Calculated properties

monoclinic Nb4Ag2O11 (Cc); r2SCAN; rigidity modulus: 38.4 GPa; modulus of elasticity in tension: 106 GPa; Poisson ratio: 0.38; mass per unit volume: 6.09 g/cm³; hydrostatic bulk modulus: 139 GPa; A^U: 2.2
cubic GaAuLi2 (F-43m); r2SCAN; rigidity modulus: 32 GPa; modulus of elasticity in tension: 83 GPa
monoclinic MgCa5S6 (C2/m); r2SCAN; rigidity modulus: 43.4 GPa; modulus of elasticity in tension: 106 GPa; Poisson ratio: 0.22; mass per unit volume: 2.60 g/cm³; hydrostatic bulk modulus: 63.4 GPa; A^U: 0.13
orthorhombic sodium hydrogen cyanamide (NaCN2H) (Pbcm); r2SCAN; rigidity modulus: 16.5 GPa; modulus of elasticity in tension: 41.9 GPa; Poisson ratio: 0.27; mass per unit volume: 1.84 g/cm³; hydrostatic bulk modulus: 28.5 GPa; A^U: 0.56
monoclinic Nb3O7 (P2_1/m); r2SCAN+rVV10; rigidity modulus: 45 GPa; modulus of elasticity in tension: 113 GPa
trigonal HgNaRbF6 (P312); r2SCAN; rigidity modulus: 7.6 GPa; modulus of elasticity in tension: 20.5 GPa; Poisson ratio: 0.34; mass per unit volume: 4.02 g/cm³; hydrostatic bulk modulus: 21.1 GPa; A^U: 1.6
monoclinic Nb2TiTe6 (C2/m); r2SCAN+rVV10; rigidity modulus: 22.1 GPa; modulus of elasticity in tension: 52.9 GPa; Poisson ratio: 0.20; mass per unit volume: 6.76 g/cm³; hydrostatic bulk modulus: 25.0 GPa; A^U: 1.9
tetragonal PdNi5Ta2 (P4/mmm); r2SCAN; rigidity modulus: 101 GPa; modulus of elasticity in tension: 265 GPa